r2SCAN+rVV10 gives S (sulfur) (space group Cc) a hole mass (at 9° from c) of 0.65 m_e, a hole mass (along b) of 7.2 m_e and a hole mass (at 9° from the normal to the bc plane) of 8.1 m_e.

r2SCAN+U predicts that GaV2O5 (space group C2/c) has an electrons per atom (filled shells, O 2p) of 5.0 and a band centre from the valence band top (filled shells, O 2p) of -3.97 eV.

r2SCAN meta-GGA gives ordered Sc0.8In0.2N (space group I4/mmm) a net magnetic moment of 0.0 μB per atom.

DFT (PBEsol) predicts that Nb3TiB4 (space group Pmm2) has an elastic Debye temperature of 802.2 K.